Crystal, Symmetry, System, Theory, Result
FeCO3, "C2/c, monoclinic", at 300 K, r²SCAN+U, size of cubic forces relative to harmonic forces in per cent for classical thermal motion 13; four-phonon percentage of the total scattering rate of heat-carrying phonons 8; Wigner coherence term as a percentage of total κ_L 5
BaBOF3, "P21/c, monoclinic", at 300 K, r2SCAN, size of cubic forces relative to harmonic forces in per cent for classical thermal motion 14; four-phonon percentage of the total scattering rate of heat-carrying phonons 15; Wigner coherence term as a percentage of total κ_L 13
TcO3F, "P21/c, monoclinic", at 300 K, r²SCAN+rVV10, size of cubic forces relative to harmonic forces in per cent for classical thermal motion 13
samarium copper sulfide (SmCuS2), "P21/c, monoclinic", at 300 K, r2SCAN, size of cubic forces relative to harmonic forces in per cent for classical thermal motion 20; four-phonon percentage of the total scattering rate of heat-carrying phonons 18; Wigner coherence term as a percentage of total κ_L 14